| Formula | Symmetry | Method | Result |
|---|---|---|---|
| In2AlP2As | I-4m2 | GFN1-xTB (tight binding) | unit cell volume (12 atoms) 297.2 Å³; volume per atom 24.77 Å³ |
| YSc2In2N5 | R3m | PBEsol | unit cell volume (hexagonal axes, 30 atoms) 370.5 Å³ |
| PdNi3 | I4/mmm | PET-OMat-S (machine-learned potential) | unit cell volume 192.0 Å³; number of atoms in the cell 16; volume per atom 12.00 Å³ |
| Si4GeSn3 | P2 | GFN1-xTB (tight binding) | unit cell volume 198.3 Å³; number of formula units Z 1 |
| TaIr3Al2 | P6_3/mmc | SOGGA11 | unit cell volume 182.3 Å³; number of formula units Z 2 |
| Cd(NO3)2·4H2O | Fdd2 | r2SCAN+rVV10 | unit cell volume (168 atoms) 1525 Å³ |
| Sc2AlN3 | C2/m | HSE06 | unit cell volume 248.4 Å³; number of formula units Z 4 |
| HgSO4 | F-43m | MACE-MPA-0+D3(BJ) (machine-learned potential) | unit cell volume 625.1 Å³; number of formula units Z 4 |
| MgHfAs2 | I4_1/amd | r2SCAN | unit cell volume 325.8 Å³; number of atoms in the cell 16; volume per atom 20.36 Å³ |
| clinopyroxene SrCoGe2O6 | - | PET-OMat-S (machine-learned potential) | unit cell volume 522.2 Å³; number of atoms in the cell 40; volume per atom 13.06 Å³ |
| Sr2Ag2In | C2/c | r2SCAN | unit cell volume (20 atoms) 566.4 Å³; volume per atom 28.32 Å³ |
| RhSn | P213 | BEEF-vdW | unit cell volume (8 atoms) 142.9 Å³; volume per atom 17.86 Å³ |
| Cu2Ti4SbP5 | Fmm2 | HSE06 | unit cell volume 728.1 Å³; number of formula units Z 4 |
| HfTeSe4 | C2/m | r2SCAN+rVV10 | unit cell volume (12 atoms) 320.6 Å³; volume per atom 26.72 Å³ |
| Li2YbLuF8 | I-4 | SevenNet-0 (machine-learned potential) | unit cell volume (Z = 2) 286.8 Å³; volume per atom 11.95 Å³ |
| Cs2PdS2 | Cmc2_1 | r2SCAN+D3(BJ) | unit cell volume (20 atoms) 593.0 Å³ |
| TiCo6Ge6 | P6/mmm | PBEsol | unit cell volume (13 atoms) 162.1 Å³; volume per atom 12.47 Å³ |
| Y4AsP2Se | P2/m | HSE06 | unit cell volume (8 atoms) 186.8 Å³ |
| NbAg | P4/mmm | AM05 | unit cell volume 33.47 Å³; number of formula units Z 1; volume per atom 16.73 Å³ |
| MgO | - | LDA | unit cell volume (8 atoms) 72.15 Å³; volume per atom 9.018 Å³ |
| MnFe2O4 | F-43m | rigid-ion Morse (force field) | unit cell volume 604.2 Å³; number of atoms in the cell 56; volume per atom 10.79 Å³ |
| Y2O2Se | P-3m1 | r2SCAN+rVV10 | unit cell volume 85.75 Å³; number of atoms in the cell 5 |
| orthorhombic PtSi | Pnma | PET-OMat-S (machine-learned potential) | unit cell volume 122.5 Å³; number of formula units Z 4 |
| NaPtB | P-6m2 | PBEsol | unit cell volume 50.13 Å³; number of atoms in the cell 3; volume per atom 16.71 Å³ |